Task: estimate the r²SCAN result for SrCuH4 [I4/mcm].
Answer: unit cell volume 289.9 Å³, number of formula units Z 4 and volume per atom 12.08 Å³